Ga1 In1 Zn1 (space group #12) by HSE06 hybrid DFT → calculated Eg 0.0 eV
ordered Sr₀.₅Ca₀.₅P (space group #189) by r2SCAN+rVV10 → phonon cutoff frequency 428 cm⁻¹, phonon band centre 193 cm⁻¹, Debye characteristic temperature from the first moment of the phonon spectrum 370 K, largest phonon band gap 77 cm⁻¹, phonon zero-point energy EZP 35.8 meV atom⁻¹, specific heat at constant volume at 298 K 0.485 kJ/(kg K)
O6 Ru2 Sr1 (space group #193) by DFT (PBEsol) → VRH shear modulus G 35.00 GPa, Young's modulus E in the Hill approximation 94.20 GPa, second-order elastic constant C11 206.1 GPa, second-order elastic constant C12 135.3 GPa, second-order elastic constant C13 59.98 GPa, second-order elastic constant C33 101.0 GPa
Cd1 Hg1 Se1 Te1 (space group #25) by r2SCAN meta-GGA (remark: doubtful: the gap is so narrow that the bands may be crossed or inverted) → calculated Eg 0.1 eV
La2 N1 Pd1 (space group #63) by r2SCAN meta-GGA → first-neighbor distance r(La–N) 2.43 angstrom, shortest Pd–Pd distance 2.77 angstrom
Bi2 Te3 (space group #8) by DD-PBE0 → calculated Eg 0.5 eV [experiment: Bi2 Te3 (trigonal, R-3m): band gap = 0.13 eV]
C1 Si2 Sn1 (space group #42) by PET-MAD-S 1.6 (machine-learned potential) → min. optical phonon freq. at Γ (imag. as negative) 153.8 cm⁻¹
F7 K3 Te1 (space group #8) by r2SCAN meta-GGA → average volume of potassium atoms by Bader partitioning 19.9 Å³, average volume of tellurium atoms by Bader partitioning 13.4 Å³, average volume of fluorine atoms by Bader partitioning 16.8 Å³